Calculated properties

## TiTaW3Cd in P4/nmm
r²SCAN results
weighted surface energy of the Wulff shape: 1.50 J m-2
Wulff area fraction of the main facet family: 62 %
flatness of the Wulff polyhedron: 3.25
equilibrium crystal shape (ECS) elongation: 1
Wulff shape sphericity Ψ: 0.73
5 nm particle formation energy: 0.201 eV atom⁻¹

## K5Pd7Sc5Te19 in P3m1
r²SCAN+rVV10 results
weighted surface energy of the Wulff shape: 0.37 J m-2
Wulff area fraction of the main facet family: 60 %
flatness of the Wulff polyhedron: 2.78
equilibrium crystal shape (ECS) elongation: 1
Wulff shape sphericity Ψ: 0.74
5 nm particle formation energy: -0.831 eV atom⁻¹

## ErSc4SbAs4 in I4/m, face: (0 0 1)
r²SCAN results
weighted surface energy of the Wulff shape: 0.66 J m-2
Wulff area fraction of the main facet family: 63 %
flatness of the Wulff polyhedron: 1.17
equilibrium crystal shape (ECS) elongation: 1
Wulff shape sphericity Ψ: 0.80
5 nm particle formation energy: -1.354 eV atom⁻¹

## Ni2GaO4 in Fd-3m
GGA-PBEsol results
weighted surface energy of the Wulff shape: 1.251 J m-2
flatness of the Wulff polyhedron: 1
equilibrium crystal shape (ECS) elongation: 1
Wulff shape sphericity Ψ: 0.95
5 nm particle formation energy: -1.075 eV atom⁻¹

## CsRbNaFeF6 in F-43m
r²SCAN+U results
weighted surface energy of the Wulff shape: 0.45 J m-2
Wulff area fraction of the main facet family: 44 %
flatness of the Wulff polyhedron: 1
equilibrium crystal shape (ECS) elongation: 1
Wulff shape sphericity Ψ: 0.97
5 nm particle formation energy: -2.907 eV atom⁻¹

## PbCu2HgTe4 in I-42m
r²SCAN+rVV10 results
weighted surface energy of the Wulff shape: 0.39 J m-2
Wulff area fraction of the main facet family: 34 %
flatness of the Wulff polyhedron: 1
equilibrium crystal shape (ECS) elongation: 1.04
Wulff shape sphericity Ψ: 0.96
5 nm particle formation energy: -0.025 eV atom⁻¹